First-principles data

Formula & Symmetry & System & Functional & Result & experiment \\
\hline
Rb2Mn2C12O12·2H2O & P21/c & - & HSE06 & computed min. direct gap 3.39 eV & - \\
RbSnBi & P63mc & no spin & r2SCAN & computed min. direct gap 0.26 eV & - \\
MnO2 & R-3m & - & HSE06 & computed min. direct gap 3.46 eV & MnO2 (β, P42/mnm): band gap 0.26 eV \\
LiAcNpO5 & C2/c & - & HSE06 & computed min. direct gap 3.90 eV & - \\
KBa2Nb2MoO9 & P-3m1 & - & HSE06 & computed min. direct gap 1.31 eV & - \\
tetragonal AgIn4AlTe8 & P-42m, tetragonal & - & HSE06 & computed min. direct gap 1.21 eV; bandgap calculated with spin–orbit coupling (SOC) 1.00 eV; computed direct gap E_g,dir with spin-orbit coupling included 1.00 eV & - \\
trigonal Ca3SeS2 & P-3m1, trigonal & - & HSE06 & computed min. direct gap 3.93 eV; bandgap calculated with spin–orbit coupling (SOC) 3.02 eV & - \\
tetragonal LaAcNb2O8 & I-4, tetragonal & - & r2SCAN & computed min. direct gap 4.77 eV; bandgap calculated with spin–orbit coupling (SOC) 4.68 eV & - \\